First-principles data

monoclinic ZnGaInO₄ (P2/m), Li replacing Zn neighboring N replacing O (Li_{Zn}–N_{O}), an ordered alloy
functional: DFT-HSE06
remark: the host may rearrange around Li_Zn–N_O(+6); Li_Zn–N_O(+6) may not be converged; N_O(+5) may not be converged
binding energy Eb for (Li_{Zn}–N_{O})⁶⁺ formed from Li_{Zn}⁺ + N_{O}⁵⁺ (positive if bound): 1.23 eV

2H-WSe₂, P replacing Se neighboring a W-site vacancy (P_{Se}–V_{W})
functional: DFT-HSE06
remark: P_Se–v_W(-3) may not be converged; P_Se–v_W can rearrange into a lower defect
binding energy Eb for EF at the CBM (positive if bound): -0.44 eV

h-BN (P6₃/mmc), C replacing N neighboring a B-site vacancy (C_{N}–V_{B})
functional: DFT-r2SCAN
remark: C_N–v_B(+1) can rearrange into a lower defect; C_N–v_B can rearrange into a lower defect; v_B can rearrange into a lower defect
binding energy Eb for (C_{N}–V_{B})⁺ formed from C_{N}⁺ + V_{B}⁰ (positive if bound): 4.68 eV

zincblende GaAs, C replacing As neighboring Mg replacing Ga (C_{As}–Mg_{Ga})
functional: DFT-r2SCAN
binding energy Eb for (C_{As}–Mg_{Ga})²⁻ formed from C_{As}⁻ + Mg_{Ga}⁻ (positive if bound): -0.11 eV

α-Al₂O₃ (R-3c), Hf replacing Al neighboring Hf replacing Al (Hf_{Al}–Hf_{Al})
functional: DFT-r2SCAN
binding energy Eb for (Hf_{Al}–Hf_{Al})²⁺ formed from Hf_{Al}⁺ + Hf_{Al}⁺ (positive if bound): -0.36 eV
binding energy Eb for (Hf_{Al}–Hf_{Al})⁺ formed from Hf_{Al}⁰ + Hf_{Al}⁺ (positive if bound): 1.09 eV
binding energy Eb for (Hf_{Al}–Hf_{Al})⁰ formed from Hf_{Al}⁰ + Hf_{Al}⁰ (positive if bound): 1.72 eV
binding energy Eb for (Hf_{Al}–Hf_{Al})⁻ formed from Hf_{Al}⁻ + Hf_{Al}⁰ (positive if bound): 2.26 eV
binding energy Eb for (Hf_{Al}–Hf_{Al})²⁻ formed from Hf_{Al}⁻ + Hf_{Al}⁻ (positive if bound): 1.92 eV

monoclinic HfO₂, F replacing O neighboring Y replacing Hf (F_{O}–Y_{Hf})
functional: DFT-r2SCAN
binding energy Eb for (F_{O}–Y_{Hf})⁰ formed from F_{O}⁺ + Y_{Hf}⁻ (positive if bound): 0.50 eV

monoclinic Ga₂O₃, Fe replacing Ga neighboring Li replacing Ga (Fe_{Ga}–Li_{Ga})
functional: PBE0
binding energy Eb for (Fe_{Ga}–Li_{Ga})²⁺ formed from Fe_{Ga}⁺ + Li_{Ga}⁺ (positive if bound): 0.02 eV
binding energy Eb for (Fe_{Ga}–Li_{Ga})⁺ formed from Fe_{Ga}⁰ + Li_{Ga}⁺ (positive if bound): 0.27 eV
binding energy Eb for (Fe_{Ga}–Li_{Ga})⁰ formed from Fe_{Ga}⁰ + Li_{Ga}⁰ (positive if bound): 0.23 eV
binding energy Eb for (Fe_{Ga}–Li_{Ga})⁻ formed from Fe_{Ga}⁰ + Li_{Ga}⁻ (positive if bound): 0.27 eV
binding energy Eb for (Fe_{Ga}–Li_{Ga})²⁻ formed from Fe_{Ga}⁰ + Li_{Ga}²⁻ (positive if bound): 0.09 eV

zincblende InP, Sn replacing In neighboring an In-site vacancy (Sn_{In}–V_{In})
functional: DFT-HSE06
remark: Sn_In–v_In(0) can rearrange into a lower defect; Sn_In–v_In can rearrange into a lower defect; v_In can rearrange into a lower defect
binding energy Eb for (Sn_{In}–V_{In})⁰ formed from Sn_{In}⁺ + V_{In}⁻ (positive if bound): 0.48 eV

anatase (TiO₂), Mg replacing Ti neighboring H in an interstitial position (Mg_{Ti}–Hᵢ)
functional: DFT-HSE06
remark: the host may rearrange around Mg_Ti–H_i(+2); the host may rearrange around Mg_Ti(+2)
binding energy Eb for Fermi level at the host's own trapped hole's level (positive if bound): 0.11 eV

wurtzite AlN (P6₃mc), N-site vacancy neighboring H in an interstitial position (V_{N}–Hᵢ)
functional: PBE0
binding energy Eb for (V_{N}–Hᵢ)⁰ formed from V_{N}⁺ + Hᵢ⁻ (positive if bound): 1.46 eV
binding energy Eb for (V_{N}–Hᵢ)⁻ formed from V_{N}⁰ + Hᵢ⁻ (positive if bound): 0.94 eV
binding energy Eb for (V_{N}–Hᵢ)²⁻ formed from V_{N}⁻ + Hᵢ⁻ (positive if bound): 0.45 eV

monoclinic ZrO₂ (P2₁/c), Al replacing Zr neighboring C replacing O (Al_{Zr}–C_{O})
functional: DFT-HSE06
binding energy Eb for (Al_{Zr}–C_{O})²⁺ formed from Al_{Zr}⁻ + C_{O}³⁺ (positive if bound): 2.67 eV
binding energy Eb for (Al_{Zr}–C_{O})⁺ formed from Al_{Zr}⁻ + C_{O}²⁺ (positive if bound): 2.41 eV
binding energy Eb for (Al_{Zr}–C_{O})³⁻ formed from Al_{Zr}⁻ + C_{O}²⁻ (positive if bound): -0.33 eV

rutile GeO₂, As replacing Ge neighboring N replacing O (As_{Ge}–N_{O})
functional: DFT-r2SCAN
remark: As_Ge–N_O(+6) may not be converged; the host may rearrange around As_Ge–N_O(+6); N_O(+5) can rearrange into a lower defect; N_O(+5) may not be converged; the host may rearrange around N_O(+5)
binding energy Eb for (As_{Ge}–N_{O})⁶⁺ formed from As_{Ge}⁺ + N_{O}⁵⁺ (positive if bound): -0.64 eV

cuprite (Cu₂O), Cl replacing O neighboring N replacing O (Cl_{O}–N_{O})
functional: DFT-HSE06
remark: Cl_O–N_O can rearrange into a lower defect
binding energy Eb for EF at the VBM (positive if bound): 0.50 eV
binding energy Eb for EF at midgap (positive if bound): 1.05 eV
binding energy Eb for neutral defects (positive if bound): 1.82 eV

B1 MgO, B replacing Mg neighboring Ti replacing Mg (B_{Mg}–Ti_{Mg})
functional: DFT-HSE06
remark: B_Mg–Ti_Mg(-3) can rearrange into a lower defect; B_Mg–Ti_Mg(-3) has rearranged away from the named sites; the host may rearrange around B_Mg–Ti_Mg(-3); some electrons of B_Mg–Ti_Mg(-3) may be the host's own; B_Mg–Ti_Mg can rearrange into a lower defect; some electrons of B_Mg(-2) may be the host's own
binding energy Eb for (B_{Mg}–Ti_{Mg})³⁻ formed from B_{Mg}²⁻ + Ti_{Mg}⁰ + e⁻ (positive if bound): 1.76 eV

ZnTe (F-43m), N on Te's site next to a vacancy of Te
functional: DFT-HSE06
remark: the host may rearrange around N_Te–v_Te(-1); N_Te–v_Te can rearrange into a lower defect; v_Te can rearrange into a lower defect
binding energy Eb for (N_{Te}–V_{Te})⁻ formed from N_{Te}⁻ + V_{Te}⁰ (positive if bound): 0.34 eV

wurtzite ZnO, Al replacing Zn neighboring Li replacing Zn (Al_{Zn}–Li_{Zn})
functional: DFT-HSE06
remark: Li_Zn probably holds its hole too weakly here
binding energy Eb for (Al_{Zn}–Li_{Zn})⁰ formed from Al_{Zn}⁺ + Li_{Zn}⁻ (positive if bound): 0.55 eV

hafnon (HfSiO₄), P replacing Si neighboring P replacing Si (P_{Si}–P_{Si})
functional: DFT-r2SCAN
remark: some electrons of P_Si–P_Si(-4) may be the host's own; P_Si–P_Si(-4) may not be converged; some electrons of P_Si(-3) may be the host's own
binding energy Eb for (P_{Si}–P_{Si})⁴⁻ formed from P_{Si}³⁻ + P_{Si}⁻ (positive if bound): -0.19 eV

sinoite (Si₂N₂O), N-on-O antisite defect neighboring an O-site vacancy (N_{O}–V_{O})
functional: PBE0
binding energy Eb for (N_{O}–V_{O})²⁺ formed from N_{O}⁰ + V_{O}²⁺ (positive if bound): 0.06 eV
binding energy Eb for (N_{O}–V_{O})⁺ formed from N_{O}⁰ + V_{O}⁺ (positive if bound): 0.90 eV
binding energy Eb for (N_{O}–V_{O})⁰ formed from N_{O}⁰ + V_{O}⁰ (positive if bound): 0.01 eV
binding energy Eb for (N_{O}–V_{O})⁻ formed from N_{O}⁻ + V_{O}⁰ (positive if bound): 0.03 eV
binding energy Eb for (N_{O}–V_{O})²⁻ formed from N_{O}⁻ + V_{O}⁻ (positive if bound): -0.46 eV

diamond cubic Si (Fd-3m), Zn on Si's site next to a vacancy of Si
functional: DFT-HSE06
binding energy Eb for EF at the VBM (positive if bound): 2.13 eV
binding energy Eb for EF at midgap (positive if bound): 2.11 eV
binding energy Eb for neutral defects (positive if bound): 2.37 eV

β-Si₃N₄ (P6₃/m), Al replacing Si neighboring O in an interstitial position (Al_{Si}–Oᵢ)
functional: PBE0
remark: the host may rearrange around Al_Si–O_i(-3); the host may rearrange around O_i(-2)
binding energy Eb for (Al_{Si}–Oᵢ)³⁻ formed from Al_{Si}⁻ + Oᵢ²⁻ (positive if bound): -0.62 eV

rhombohedral LaAlO3 (R-3c), F on O's site next to a vacancy of Al
functional: PBE0
remark: the host may rearrange around F_O–v_Al(+2); the host may rearrange around v_Al(+1); a level of F_O–v_Al may be missing
binding energy Eb for (F_{O}–V_{Al})²⁺ formed from F_{O}⁺ + V_{Al}⁺ (positive if bound): 0.83 eV

hexagonal La₂O₃ (P-3m1), Si replacing La neighboring Sr replacing La (Si_{La}–Sr_{La})
functional: PBE0
binding energy Eb for (Si_{La}–Sr_{La})⁺ formed from Si_{La}⁺ + Sr_{La}⁰ (positive if bound): 0.58 eV
binding energy Eb for (Si_{La}–Sr_{La})⁰ formed from Si_{La}⁺ + Sr_{La}⁻ (positive if bound): 0.31 eV
binding energy Eb for (Si_{La}–Sr_{La})²⁻ formed from Si_{La}⁻ + Sr_{La}⁻ (positive if bound): 0.03 eV

bixbyite In2O3 (Ia-3), C on O's site next to Mg on In's site
functional: DFT-HSE06
remark: C_O–Mg_In(+3) has rearranged away from the named sites; the host may rearrange around C_O(+4)
binding energy Eb for (C_{O}–Mg_{In})³⁺ formed from C_{O}⁴⁺ + Mg_{In}⁻ (positive if bound): 2.26 eV

zincblende ZnS (F-43m), Na replacing Zn neighboring a Zn-site vacancy (Na_{Zn}–V_{Zn})
functional: DFT-HSE06
remark: Na_Zn–v_Zn can rearrange into a lower defect
binding energy Eb for (Na_{Zn}–V_{Zn})⁻ formed from Na_{Zn}⁻ + V_{Zn}⁰ (positive if bound): 0.93 eV
binding energy Eb for (Na_{Zn}–V_{Zn})³⁻ formed from Na_{Zn}⁻ + V_{Zn}²⁻ (positive if bound): -0.92 eV